Crystal & Symmetry & System & Method & Remark & Result \\
\hline
MgMnVS₄ & Imm2, No. 44 & - & r²SCAN & - & site-resolved magnetic moment (Mn) 3.80 Bohr magnetons; site-resolved magnetic moment (V) 1.79 Bohr magnetons \\
TiHfCN & Pmm2 & - & MACE-MPA-0 (machine-learned potential) & - & wavenumber of the lowest-lying optical phonon at the Brillouin zone centre (negative if imaginary) 86.98 cm^-1 \\
La12Co6Ni & Im-3 & - & r²SCAN & - & net spin moment 0.05 μB/atom \\
Sr2MgAg4Sn3 & P-4m2 & - & r²SCAN & - & unscreened Drude plasma frequency ħω_p 4.46 eV; lowest of the three principal unscreened plasma energies 4.17 eV; lowest plasmon frequency 10.93 eV; plasmonic quality factor −ε_1/ε_2 at 633 nm 0.40; fraction of incident sunlight absorbed by an opaque specimen 40 %; luminous transmittance of a 10 nm thick film 37 % \\
BaRh3Cu2 & P6/mmm & - & r²SCAN & - & 450 nm reflectance 56 %; 550 nm reflectance 62 %; 633 nm reflectance 68 %; 650 nm reflectance 68 % \\
Mn2FeWO6 & P1 & (001) surface, ending in Mn over 3 O, from the bulk band edges & HSE & - & surface electron affinity χ 4.01 eV \\
HgZnTe2 & P-4m2 & - & r²SCAN+rVV10 with HSE06 band edges & - & p-type pinning level above the valence band edge -0.44 eV; n-type doping limit below the CBM 0.04 eV \\
YMg₅Ni & Cmcm, No. 63 & - & r²SCAN & - & density of electronic states at ε_F 0.47 per eV per atom \\
Ti7WN8 & Fm-3m & - & r²SCAN & - & absorption cross section per unit volume of a small sphere in water from 400 to 700 nm 47 μm²/μm³; absorption cross section per unit volume of a small sphere in water from 700 to 1350 nm 1.5 μm²/μm³ \\
phosphorene on MoSi2N4 & - & - & HSE06 with r²SCAN's spin-orbit shift & - & calculated bandgap of MoSi₂N₄ 2.396 eV; calculated bandgap of phosphorene 1.554 eV \\
IrCo₂Ni₂Al₅ & P4mm, No. 99 & (1 1 0) face, 6.1 Å thick layer & GGA-PBEsol & - & calculated energy gap 0.00 eV \\
CuInAl4Se8 & C2 & at 300 K & r²SCAN & - & ω at 50% κ_ph accumulation 34 cm^-1; ω at 90% κ_ph accumulation 56 cm^-1 \\
Mg₂Pt₉Sb & P4/mmm, No. 123 & - & r²SCAN & - & average interband dielectric loss factor ε″ over the 800–2500 nm band 35 \\
Ca₂MgReN₄ & Pmn2₁, No. 31 & - & r²SCAN & - & net spin moment 0.00 μB/atom \\
MgNi₂In & P4/mmm, No. 123 & - & rev-vdW-DF2 & - & N(E) within ~0.2 eV of E_F 0.592 states/eV per atom; mean carrier speed at the Fermi energy 5.015 10⁵ m/s \\
BaNb₄O₆(001)/LaOCl(001) interface & - & - & r²SCAN+rVV10 & - & shortest film–substrate distance 2.67 Å; interface dipole 0.0607 eV \\
CrTiVSe₄ & Cm, No. 8 & - & r²SCAN & - & shear modulus G 46.4 GPa; Young's modulus 113 GPa; negative ratio of transverse to axial strain 0.21; D_calc 5.55 g/cc; bulk modulus 64.8 GPa; A_U 0.17 \\
MgMn₂(PO₄)₂F₂ & P1̄, No. 2 & - & r²SCAN+U & - & bulk modulus B 94 GPa \\
TiNbMoRh & P4mm & - & r²SCAN & - & volume 15.8 Å^3/atom \\
Cs2SrMgBr6 & Fm-3m & - & AM05+U & - & bulk modulus B 21 GPa \\
Ca4PNSe & Cmcm & - & HSE06 with spin–orbit coupling & - & intrinsic Seebeck coefficient along the a axis at 900 K -251 μV K⁻¹; thermoelectric power of the undoped crystal parallel to the b axis at 900 K -27 μV K⁻¹; c-axis Seebeck coefficient α_c (undoped, T = 900 K) -237 μV K⁻¹ \\
TiRhSi & Pnma, No. 62 & - & r²SCAN & metallic, and in good metals electrons carry most of the heat & electronic thermal conductivity from the Wiedemann–Franz law at room temperature 6.4 W m-1 K-1; bulk-to-shear modulus ratio 2.05; speed of sound (longitudinal) 6.95 km/s; transverse sound velocity 3.78 km/s; average speed of sound 4.21 km/s; Debye temp. 516 K; minimum lattice thermal conductivity κ_min 1.4 W m-1 K-1 \\
CaPdPtIn & F4̄3m, No. 216 & - & r²SCAN & - & ε_2^inter(0.5 eV) 88; ε_2^inter(0.75 eV) 61; ε_2^inter(1 eV) 17; ε_2^inter(1.25 eV) 11; ε_2^inter(1.5 eV) 13; ε_2^inter(2 eV) 7.0 \\
Zr₄AuAg & P4/mmm, No. 123 & (1 1 0) face, 9.2 Å thick layer & SG4 & - & N(E) within ~0.2 eV of E_F 1.429 states/eV per atom \\